IrPtAgO₆ (P3̄1c), at 300 K by DFT (r2SCAN) => frequency below which heat is carried (50%) 60 cm-1, frequency below which heat is carried (90%) 141 cm-1
double perovskite WMnCa₂O₆, at 600 K by r²SCAN+U => frequency below which heat is carried (50%) 67 cm-1, frequency below which heat is carried (90%) 233 cm-1
Heusler Co2FeGe (Fm-3m), at 600 K by DFT (r2SCAN) => frequency below which heat is carried (50%) 160 cm-1, frequency below which heat is carried (90%) 237 cm-1
InLaTe₂ (Amm2), at 300 K by r²SCAN+rVV10 => frequency below which heat is carried (50%) 52 cm-1, frequency below which heat is carried (90%) 101 cm-1
Mn₃Zn₂O₈ (P6₃mc), at 600 K by r²SCAN+U => frequency below which heat is carried (50%) 81 cm-1, frequency below which heat is carried (90%) 262 cm-1
Tm3Au3Sb4 (I-43d), at 300 K by DFT (r2SCAN) => frequency below which heat is carried (50%) 25 cm-1, frequency below which heat is carried (90%) 69 cm-1
calcium cyanate (R3c), at 300 K by DFT (r2SCAN) => frequency below which heat is carried (50%) 81 cm-1, frequency below which heat is carried (90%) 321 cm-1
AlCs₃Ge₂O₇ (C2/c), at 300 K by DFT (r2SCAN) => frequency below which heat is carried (50%) 33 cm-1, frequency below which heat is carried (90%) 359 cm-1
SnMn₂S₄ (Cmmm), at 300 K by DFT (r2SCAN) => frequency below which heat is carried (50%) 49 cm-1, frequency below which heat is carried (90%) 168 cm-1
GaBiSeO₆ (P3̄1c), at 300 K by DFT (r2SCAN) => frequency below which heat is carried (50%) 63 cm-1, frequency below which heat is carried (90%) 266 cm-1
PrV₂O₉I (Pbcm), at 300 K by DFT (r2SCAN) => frequency below which heat is carried (50%) 59 cm-1, frequency below which heat is carried (90%) 353 cm-1
CdRbPO₄ (P2₁/m), at 300 K by DFT (r2SCAN) => frequency below which heat is carried (50%) 38 cm-1, frequency below which heat is carried (90%) 135 cm-1
Pd₂Co₂O₇ (Fd3̄m), at 600 K by r²SCAN+U => frequency below which heat is carried (50%) 85 cm-1, frequency below which heat is carried (90%) 281 cm-1
SnKAsS₅ (Pbam), at 300 K by r²SCAN+rVV10 => frequency below which heat is carried (50%) 29 cm-1, frequency below which heat is carried (90%) 223 cm-1
BeSnN2 (I-42d), at 300 K by DFT (r2SCAN) => frequency below which heat is carried (50%) 82 cm-1, frequency below which heat is carried (90%) 175 cm-1